Calculated properties

We ran r2SCAN on Ni3Ta4 (space group #191) and found that its density of electronic states g(E) within roughly 0.2 eV on either side of the Fermi level is 0.840 states/eV per atom, its Voigt–Reuss–Hill shear modulus is 127.8 GPa, its Young's modulus E in the Hill approximation is 322.6 GPa, its elastic stiffness coefficient c11 is 423.9 GPa, its elastic stiffness coefficient c12 is 127.4 GPa and its elastic stiffness coefficient c13 is 121.9 GPa. We ran GW (G0W0 from r2SCAN) on Al2AsP (space group #122) and found that its calculated energy gap is 2.52 eV. When GaMg2 (space group #190) is calculated with r2SCAN, the ΔH_f is -0.15 eV/atom. Experiment gives GaMg2 (P-62c) a formation enthalpy of -35.1 kJ/mol (referred to solid Mg and solid Ga). When SbSe4V (space group #12) is calculated with r2SCAN+rVV10, the E above hull is 14 meV atom⁻¹, the cohesive energy of the solid is 3.63 eV/atom, the density is 5.55 g/cm³ and the SOC-corrected formation energy is -0.533 eV/atom. We ran r2SCAN on the (10-10) surface of BaCu2Si (space group P63/mmc) (10.7 Å film) and found that its WF is 2.79 eV. When Br replacing Se (Br_Se) in 2H beta-GaSe is calculated with r2SCAN+rVV10 with HSE06 band edges, the PL band width W(300 K) for hole capture by the 0 state is 0.45 eV. We ran r2SCAN+rVV10 on Ba2AgUS5 (space group Cmc21) and found that its E above hull is 23 meV atom⁻¹, its cohesive energy of the solid is 5.00 eV/atom, its density is 5.50 g/cm³ and its SOC-corrected formation energy is -1.785 eV/atom. We ran r2SCAN+rVV10 on LaPb3(110) on a rhombohedral GeTe(11-20) substrate and found that its shortest interatomic distance across the interface is 2.79 Å and its interface dipole is -1.17 eV. We ran r2SCAN+SOC on hole carriers in cubic AgCl6Cs2In and found that its maximum PF/τ at 300 K is 28 ×10¹⁰ W/(m K² s), its maximum PF/τ at 600 K is 49 ×10¹⁰ W/(m K² s) and its maximum PF/τ at 900 K is 60 ×10¹⁰ W/(m K² s). We ran r2SCAN on Al2PdZr (space group #123) and found that its unscreened intraband plasma energy is 4.82 eV, its smallest eigenvalue of the unscreened plasma frequency tensor is 4.74 eV, its lowest plasmon frequency is 17.45 eV, its fraction of incident sunlight absorbed by an opaque specimen is 42 %, its visible light transmission (VLT) through a 10 nm film is 26 % and its bandwidth of hyperbolic dispersion is 0.00 eV. We ran HSE06 on Sr(SH)2·2H2O (space group #12) and found that its calculated minimum vertical gap between the valence and conduction bands is 5.09 eV and its calculated band gap in the presence of spin-orbit coupling is 4.97 eV. When cubic GaSe8V4 is calculated with PBEsol, the ΔH_f is -0.75 eV/atom. When Cs10Po4Se (space group #87) is calculated with r2SCAN+rVV10, the E above hull is 29 meV atom⁻¹, the cohesive energy of the solid is 2.49 eV/atom, the density is 4.24 g/cm³ and the SOC-corrected formation energy is -1.096 eV/atom. We ran r2SCAN on AgBa2Sn (space group #225) and found that its wavelength of the reflectance dip is 640 nm and its reflectance at the local minimum of the reflection spectrum is 41 %. When interstitial Mg in hexagonal RbMgF3 (space group P63/mmc) (in the growth that favours it most) is calculated with r2SCAN with HSE06 band edges (remark: further charges may be stable), the defect formation energy at the valence band maximum (q = +2) is -8.90 eV, the defect formation energy at the valence band maximum (q = +1) is -2.10 eV and the defect formation energy at the valence band maximum (q = 0) is 6.00 eV. We ran r2SCAN+rVV10 shifted to the HSE06 gap on Be2Br8KNp (space group #148) and found that its absorption threshold for vertical transitions at α = 1 μm⁻¹ is 4.78 eV, its calculated onset–gap separation (E_onset − E_gap) is 1.00 eV, its absorption threshold for vertical transitions at α = 10 μm⁻¹ is 5.02 eV, its absorption coefficient at 589 nm from direct transitions is 0.00 per μm and its photovoltaic efficiency limit of a 0.5 μm film from direct optical transitions is 0.0 %. We ran r2SCAN+rVV10 on a-Se0.4Ge0.29Te0.17Ga0.14 (remark: a learned potential made the glass; this method failed its lab check; its conductivities tend to be low) and found that its κ_AF at 600 K is 0.184 W m-1 K-1. When LiAgCaCl4 (space group Imma) is calculated with r2SCAN, the electron effective mass along [010] is 0.40 m₀, the effective electron mass in the c direction is 0.51 m₀ and the effective electron mass in the a direction is 0.55 m₀. We ran r2SCAN+rVV10 on PtTeS on CdPSe3 and found that its interlayer binding energy per unit area is 14.20 meV/Å^2, its interfacial distance is 3.341 Å and its interface dipole is 0.257 eV. When N on O's site in Ca3SiO (space group Pnma) (in the growth that favours it most) is calculated with r2SCAN with HSE06 band edges (remark: Its formation energy is below zero at every Fermi level, so either the crystal takes up this defect in bulk, or a competing phase that would limit it isn't listed), the defect formation energy E^f for a mid-gap Fermi level is -0.47 eV. We ran r2SCAN on HfO6Sr2Y (space group #14) and found that its magnitude of the spin contribution to the oxygen magnetic moment in the presence of SOC is 0.16 Bohr magnetons and its net spin magnetisation including spin-orbit coupling is 0.99 μB per formula unit. When Rh4Si2Zn (space group #123) is calculated with r2SCAN, the C_abs/V of a small sphere in water (400–700 nm) is 19 μm²/μm³ and the C_abs/V of a small sphere in water (700–1350 nm) is 7.1 μm²/μm³. We ran HSE06 on AmLi2N2 (space group #164) and found that its calculated spin-resolved band gap (one channel) is 4.63 eV. When NaTaO3 (space group R3c) is calculated with r2SCAN, the highest zone-center phonon frequency of the computed cell is 953.7 1/cm.